Calculated properties

| Crystal | Space group | System | Theory | Remark | Result |
|---|---|---|---|---|---|
| BaPdBi<sub>2</sub> | No. 63 | - | LDA | - | DOS within ~0.2 eV of E<sub>F</sub> 0.341 states/eV per atom |
| SrScAl4 | F-43m | - | r2SCAN | - | volume-normalised absorption cross-section of a small spherical particle in water over 400–700 nm 12 μm²/μm³; volume-normalised absorption cross-section of a small spherical particle in water over 700–1350 nm 5.6 μm²/μm³ |
| BaZrP<sub>2</sub> | No. 166 | - | r2SCAN | - | cell volume per atom 25.0 Å³/atom |
| SbAlPAs | Cc | on the lattice of TlAlPAs | r2SCAN | - | DOS within ~0.2 eV of E<sub>F</sub> 0.252 states/eV per atom |
| CaAu<sub>2</sub>Al<sub>5</sub> | No. 71 | - | r2SCAN | - | shear modulus 48.8 GPa; modulus of elasticity in tension 125 GPa; Poisson's ratio ν 0.28; ρ<sub>calc</sub> 6.27 g/cm^3; bulk modulus B 92.7 GPa; universal elastic anisotropy index 0.06 |
| beta-diplatinum silicide | - | - | r2SCAN | - | unscreened Drude ħω_p 3.97 eV; minimum unscreened plasma energy over polarizations 3.66 eV; first (lowest) plasmon energy 15.87 eV; solar absorptance of an opaque sample 47 %; visible light transmittance of a 10 nm film 15 %; width of the hyperbolic region 0.11 eV |
| Ba3SrGe2 | Ibam | - | r²SCAN + SOC | The undoped crystal's own electrons and holes change the coefficient by 10 μV/K or more up to 10¹⁹ per cm³ at 300 K, up to 10¹⁹ at 600 K and up to 10²⁰ at 900 K, and the second set's often at heavier doping and lower temperature too. Those values, of which some even have their sign reversed, hang on the gap, and on giving electrons and holes the same relaxation time. r2SCAN usually makes a gap too narrow. HSE06 gives these bands a gap of 0.24 eV | S (undoped, 300 K) -114 μV K⁻¹; S (undoped, 600 K) -48 μV K⁻¹; S (undoped, 900 K) -17 μV K⁻¹ |
| Sc<sub>2</sub>AgAl<sub>3</sub> | No. 187 | - | r2SCAN | - | elastic stiffness constant C<sub>11</sub> 191 GPa; elastic stiffness constant C<sub>12</sub> 59.9 GPa; elastic stiffness constant C<sub>13</sub> 52.8 GPa; elastic stiffness constant C<sub>33</sub> 118 GPa; elastic stiffness constant C<sub>44</sub> 65.9 GPa |
| CsK2HgF6 | P21/c | - | r2SCAN | - | m*<sub>DOS</sub> (electrons) 26 m0; conduction-band effective DOS at room temperature 3.3e+21 per cm³; energy distance to the next-lowest conduction band with the same spin orientation 0.00 eV; hole density-of-states effective mass 18 m0; valence band effective density of states N<sub>v</sub> at room temperature 1.9e+21 per cm³; energy separation to the next valence band of the same spin 0.00 eV |
| SnSi8C | R3m | - | r2SCAN | - | lowest zone-center optical phonon frequency (negative if imaginary) 59.20 cm-1 |
| Ti<sub>2</sub>HfNbRu<sub>4</sub> | No. 123 | - | MACE-MPA-0 (machine-learned potential) | without LO-TO splitting | highest optical phonon frequency at Γ 289 cm-1 |
| CaV<sub>2</sub>O<sub>5</sub> | No. 59 | - | HSE06 | - | max abs(m) in V atomic spheres 0.71 μB |
| CaAuGa | No. 62 | - | r2SCAN | - | color coordinate L* 78; a* -2; color parameter b* -4; C* (CIELAB color) 5 |
| Ba<sub>2</sub>MgZn<sub>7</sub> | No. 115 | - | r2SCAN | - | real part of the dielectric constant at a wavelength of 633 nm -10; imaginary part of the dielectric constant at a wavelength of 633 nm 14 |
| VPd<sub>2</sub>NiGe<sub>2</sub> | No. 11 | - | HSE06 | - | DOS within ~0.4 eV of E<sub>F</sub> 0.396 states/eV per atom |
| CaLaZnSi3 | Fmmm | - | r2SCAN | - | formation enthalpy -0.63 eV per atom |